Simulation summary

Sr5V3O12F [P63/m], Cl on O's site, site 12i at 0.09 0.34 0.57
functional: r²SCAN with HSE06 band edges
remark: further charges may be stable
transition level above valence band (+1/0): 3.65 eV
transition level below conduction band (+1/0): 2.01 eV

K2FeNpO6 [Fm-3m]
functional: r²SCAN+U
sizes of spin moments (with spin-orbit coupling, Fe): 3.97 μB

RhPt8Pd2 (0 0 1) [C2/m], 11.9 Å thick film
functional: r2SCAN
surface energy: 2.0 J/m²

ScZr3Sn2C2 [P3m1]
functional: PBEsol + spin-orbit coupling
highest phonon energy: 72 meV

InGa4Al [C2/m]
functional: r2SCAN
volume: 21 Å³ per atom

Fe9Al2Zn [P-3m1]
functional: r2SCAN
calculated band gap: 0.0 eV

Li2GaRhO4 [P2/m]
functional: RPA@r²SCAN
formation energy: -1.8 eV per atom

YSc2Ru [P4/mmm], neutral scandium monovacancy, Sc-rich
functional: r2SCAN
remark: ends as Ru on Sc's site beside a vacancy of Ru
unrelaxed formation energy: 3.22 eV

C14H21NO4 [P-1]
functional: r²SCAN+rVV10
elastic constant (C45): 2.5 GPa
elastic constant (C46): 1.4 GPa
elastic constant (C56): 0.3 GPa

C16H22Fe3N2O20P4 [P-1]
functional: r²SCAN+rVV10
density: 2.18 g/cm³

Y2Pt3Si [R-3m]
functional: r2SCAN
resistivity from phonons at 300 K (in the basal plane): 29.26 μΩ cm
resistivity from phonons at 300 K (along c): 10.07 μΩ cm
electron-phonon coupling constant λ: 0.322
electrons' mean free path at 300 K: 9.034 nm

PbTaS2 [P63/mmc]
functional: r2SCAN
states at the Fermi level: 0.30 per eV per atom

ThPd2Si2 [I4/mmm]
functional: PBEsol + spin-orbit coupling
plasma energy (a): 4.2 eV
plasma energy (c): 5.7 eV

C20H20S2 [P-1], at 2 GPa
functional: rVV10
remark: doubtful
electron effective mass: 2.12 electron masses

L12 TaRh3 [Pm-3m], strontium dopant on a tantalum site, site fraction 1/8
functional: r²SCAN+SOC
remark: doubtful
substitution energy: 3.2 eV

UHICl [R3m]
functional: r²SCAN+rVV10
formation energy: -1.4 eV per atom